{"compound": "monoclinic C₈H₆FNO", "space_group": "P2₁, #4", "method": "r²SCAN+rVV10 shifted to the HSE06 gap", "refractive index at long wavelengths": 1.75, "electronic permittivity": 3.08, "refractive index at 589 nm": 1.80, "birefringence at long wavelengths": 0.325, "birefringence at 589 nm": 0.363, "Abbe number": 21}
{"compound": "monoclinic Mg1 O12 P3 Ti1 W1", "space_group": "Cc, #9", "method": "r²SCAN+U", "electrons per atom (filled shells, Ti 3d)": 2.1, "band centre from the valence band top (filled shells, Ti 3d) [eV]": -3.50, "electrons per atom (filled shells, W 5d)": 3.5, "band centre from the valence band top (filled shells, W 5d) [eV]": -5.09, "electrons per atom (filled shells, P 3p)": 1.0, "band centre from the valence band top (filled shells, P 3p) [eV]": -7.87}
{"compound": "Ca2AuZn3Ge4", "space_group": "P-4m2", "method": "r2SCAN", "plasma frequency [eV]": 4.54, "rms Fermi velocity [×10⁵ m/s]": 7.64, "resistivity times mean free path [×10⁻¹⁶ Ω m²]": 20.2, "lowest plasma frequency [eV]": 2.59, "highest plasma frequency [eV]": 5.25, "resistivity times mean free path along best axis [×10⁻¹⁶ Ω m²]": 15.4}
{"compound": "orthorhombic Freon 13", "space_group": "Cmc2₁, #36", "system": "P = 3 GPa", "method": "r²SCAN+D3(BJ)", "remark": "doubtful", "lattice constant a [Å]": 6.610}
{"compound": "amorphous Y₄₀O₆₀ (at.%)", "system": "O self-interstitial, averaged over sites", "method": "HSE06", "remark": "this method missed its lab check; a learned potential made the glass", "vertical level above valence band (charge -1 to -2) [eV]": 3.28, "vertical level below conduction band (charge -1 to -2) [eV]": 1.92}
{"compound": "orthorhombic Ag6 Ga1 Zn5", "space_group": "Cmmm, #65", "method": "r2SCAN", "interband ε2 (3 eV)": 11, "interband ε2 (5 eV)": 2.9}
{"compound": "Rb2(C6HO4Cl2)2(C6H2O4Cl2)·6H2O", "space_group": "P-1", "method": "r²SCAN+rVV10", "bulk over shear modulus": 2.01, "longitudinal sound speed [km/s]": 4.09, "transverse sound speed [km/s]": 2.23, "mean sound speed [km/s]": 2.49, "Debye temperature [K]": 331, "minimum lattice thermal conductivity [W/(m K)]": 0.95}
{"compound": "monoclinic lithium terbium polyphosphate", "space_group": "C2/c, #15", "method": "HSE06", "remark": "4f levels left out", "theoretical band gap [eV]": 8.11}